Simulation summary

Calculations on holes in the valence band of strontium tellurate (No. 60) with HSE06 + spin-orbit coupling yield a S at carrier concentration 1e+18 cm⁻³ and T = 300 K of 718 μV K⁻¹, a S at carrier concentration 1e+19 cm⁻³ and T = 300 K of 520 μV K⁻¹, a S at carrier concentration 1e+20 cm⁻³ and T = 300 K of 324 μV K⁻¹ and a S at carrier concentration 1e+21 cm⁻³ and T = 300 K of 151 μV K⁻¹.